Computed values

DFT-HSE06 gives BaCa2SrTe6Zn2 (Amm2, orthorhombic) a volume of the unit cell of 792.3 Å³ and a number of atoms in the cell of 24.
DFT-r2SCAN gives Sr4MgZn3 (Cmmm) a conventional cell volume of 493.5 Å³, a number of atoms in the cell of 16 and a volume per atom of 30.84 Å³.